Calculated properties

* LaSb3Te6 in P2_1/m, Te_{Sb} defect, 2e site, x = 0.95, y = 0.25, z = 0.69, in the growth limit that most favours the defect: r²SCAN+rVV10 with HSE06 band edges midgap formation energy 1.14 eV
* CdSe in P63mc, Cd vacancy, site 2b at 1/3 2/3 0.25, in the growth that favours it most: r²SCAN+rVV10 with HSE06 band edges (remark: further charges may be stable) midgap formation energy 1.70 eV
* Cu2CdGeSeS3 in Cm, N_{S} defect, lattice site 2a (0.89 0 0.75), growth environment most favourable for its incorporation: r²SCAN with HSE06 band edges midgap formation energy 2.63 eV
* ScAl3C3 in P6_3/mmc, Al_{C} defect, Wyckoff position 4f (1/3, 2/3, 0.09), most favorable growth conditions for the defect: r²SCAN with HSE06 band edges (remark: further charges may be stable) midgap formation energy 4.51 eV
* Bi3(TeO6)(BO3) in P6_3, Si_{B} defect, Δμ at the growth limit of lowest defect ΔH_f: r²SCAN with HSE06 band edges midgap formation energy 2.76 eV
* YCuTeS in P2_1/c, H_{i} defect, Δμ at the growth limit of lowest defect ΔH_f: r²SCAN with HSE06 band edges midgap formation energy 1.80 eV
* ordered Ga0.75Al0.25N in Pm, N_{Ga} defect, Wyckoff site 1b, x = 0.0, y = 0.5, z = 0.5, growth conditions minimizing the defect formation energy: r²SCAN with HSE06 band edges (remark: further charges may be stable) midgap formation energy 8.80 eV
* TlHCO2 in Pnna, Cu_{i} defect, Δμ at the growth limit of lowest defect ΔH_f: r²SCAN with HSE06 band edges (remark: further charges may be stable) midgap formation energy 1.52 eV
* YCuTe2 in P3m1, V_{Te} defect, Wyckoff position 1b at (1/3, 2/3, 0.75), growth conditions that minimize the defect formation energy: r²SCAN+rVV10 with HSE06 band edges (remark: further charges may be stable) midgap formation energy 2.96 eV
* hafnon (HfSiO4), Mg_{i} defect, Δμ at the growth limit of lowest defect ΔH_f: r²SCAN with HSE06 band edges (remark: further charges may be stable) midgap formation energy 1.95 eV
* La2SiO5 in P21/c, interstitial Si, in the growth that favours it most: r²SCAN with HSE06 band edges (remark: further charges may be stable) midgap formation energy 1.75 eV
* perovskite SrHfS3, V_{Sr} defect, Δμ at the growth limit of lowest defect ΔH_f: r²SCAN with HSE06 band edges (remark: further charges may be stable) midgap formation energy 1.60 eV
* MgSO4 in Pnma, interstitial Li, in the growth that favours it most: r²SCAN with HSE06 band edges (remark: further charges may be stable) midgap formation energy 0.96 eV
* tetragonal perovskite PbTiO3, Tl_{Pb} defect, Δμ at the growth limit of lowest defect ΔH_f: r²SCAN with HSE06 band edges (remark: further charges may be stable) midgap formation energy 0.07 eV
* CsNaTe in P4/nmm, Fe on Na's site, in the growth that favours it most: r²SCAN+rVV10 with HSE06 band edges midgap formation energy 1.24 eV
* AgIn5Se8 in P-42m, Mg_{In} defect, Wyckoff site 1b, x = 0.5, y = 0.5, z = 0.5, growth conditions minimizing the defect formation energy: r²SCAN+rVV10 with HSE06 band edges midgap formation energy 0.29 eV
* MgHg2CdTe4 in I-42m, V_{Hg} defect, Δμ at the growth limit of lowest defect ΔH_f: r²SCAN+rVV10 with HSE06 band edges midgap formation energy 1.31 eV
* ZnWO4 in P2/c, N on O's site, site 4g at 0.24 0.12 0.6, in the growth that favours it most: r²SCAN with HSE06 band edges (remark: further charges may be stable) midgap formation energy 2.23 eV
* Sr5SeS4 in C2/m, F on S's site, site 4i at 0.2 0 0.3, in the growth that favours it most: r²SCAN+rVV10 with HSE06 band edges (remark: further charges may be stable) midgap formation energy -0.35 eV
* ordered ZnSe0.25S0.75 in R3m, N_{Se} defect, Δμ at the growth limit of lowest defect ΔH_f: r²SCAN with HSE06 band edges midgap formation energy 1.19 eV
* β-Zn2V2O7, v_{O} defect, Wyckoff position 2c at (0, 0, 0.5), growth conditions giving the defect its lowest formation energy: r²SCAN with HSE06 band edges (remark: further charges may be stable; The perfect crystal gains by a distortion that a defect or a carrier set off in another calculation, so it is probably unstable at 0 K, and these numbers are for the undistorted form) midgap formation energy -0.98 eV
* Al2GeSe in I-42d, Se_{Ge} defect, Δμ at the growth limit of lowest defect ΔH_f: r²SCAN with HSE06 band edges (remark: further charges may be stable) midgap formation energy 1.07 eV
* Sb2S3 in C2/m, Mg_{Sb} defect, 4i site at (0.25, 0, 0.68), under the growth conditions most favorable for the defect: r²SCAN+rVV10 with HSE06 band edges midgap formation energy 0.57 eV
* HfS2 in R-3m, N_{S} defect, Δμ at the growth limit of lowest defect ΔH_f: r²SCAN+rVV10 with HSE06 band edges midgap formation energy 1.14 eV
* perovskite BaZrS3 in Pnma, S_{i} defect, Δμ at the growth limit of lowest defect ΔH_f: r²SCAN+rVV10 with HSE06 band edges (remark: further charges may be stable) midgap formation energy 0.95 eV
* BaZn2(AsO4)2 in P21/c, O vacancy, site 4e at 0.44 0.64 0.62, in the growth that favours it most: r²SCAN with HSE06 band edges (remark: further charges may be stable) midgap formation energy 1.08 eV
* SrZn2O3 in Immm, N_{O} defect, 4j site at (0.5, 0, 0.2), most favorable growth conditions for the defect: r²SCAN with HSE06 band edges midgap formation energy 2.19 eV
* ordered Sn0.5Ge0.5Te in R3m, H_{i} defect, Δμ at the growth limit of lowest defect ΔH_f: r²SCAN+rVV10 with HSE06 band edges midgap formation energy 0.77 eV
* orthorhombic AgInS2, Ag_{i} defect, Δμ at the growth limit of lowest defect ΔH_f: r²SCAN with HSE06 band edges midgap formation energy 0.62 eV
* Cd3BeSe4 in P-43m, Cd_{Se} defect, Δμ at the growth limit of lowest defect ΔH_f: r²SCAN+rVV10 with HSE06 band edges midgap formation energy 1.55 eV
* AgCuAl2Te4 in I-42m, Al on Cu's site, in the growth that favours it most: r²SCAN+rVV10 with HSE06 band edges midgap formation energy 1.44 eV
* orthorhombic AgGaS2, Si_{Ga} defect, Δμ at the growth limit of lowest defect ΔH_f: r²SCAN with HSE06 band edges midgap formation energy 0.40 eV